| formula | space group | system | functional | AIMD crystal volume at 1000 K [Å^3/atom] |
|---|---|---|---|---|
| Ba6 O15 Ti4 | P4/nmm | temperature: 1000, phases: crystal | r²SCAN+rVV10 | 14.55 |